Simulation summary

Q: What does PET-OMat-S (machine-learned potential) give for Ga3YN4 [Pm]?
A: The cell volume (8 atoms) is 106.4 Å³.